{"formula": "LaZrBi3", "sg": "Pbcm", "xc": "r2SCAN+rVV10", "cell volume V [Å³]": 606.6, "number of atoms in the cell": 20}